First-principles data

CuInHfS3 (space group Cmcm) | DFT (r2SCAN) | elastic constant (C44) 9.9 GPa | elastic constant (C55) 35.0 GPa | elastic constant (C66) 17.4 GPa
K3NbO3S (space group P21/m) | DFT (r2SCAN) | volume 22.4 Å³ per atom
copper manganese tantalum selenide Cu6MnTaSe8 (space group F-43m) | DFT (r2SCAN) | distance to the next valence band of its spin 0.00 eV
cesium molybdenum selenide CsMo3Se3 (space group P63/m), electrons | r²SCAN + SOC (remark: The undoped crystal's own electrons and holes change the coefficient by 10 μV/K or more up to 10²⁰ per cm³ at 300 K, up to 10²⁰ at 600 K and up to 10²¹ at 900 K, and the second set's often at heavier doping and lower temperature too. Those values hang on the gap, and on giving electrons and holes the same relaxation time. r2SCAN usually makes a gap too narrow. HSE06 gives these bands a gap of 0.02 eV) | Seebeck coefficient at 300 K (doping 1e+18 per cm³) -2 μV/K | Seebeck coefficient at 300 K (doping 1e+19 per cm³) -6 μV/K | Seebeck coefficient at 300 K (doping 1e+21 per cm³) -22 μV/K